Simulation summary

| Formula | Symmetry | Case | Functional | Surface energy [J/m2] |
|---|---|---|---|---|
| Sn<sub>3</sub>TeS<sub>6</sub> | C2, #5 | (102) facet | r2SCAN+rVV10 | 0.39 |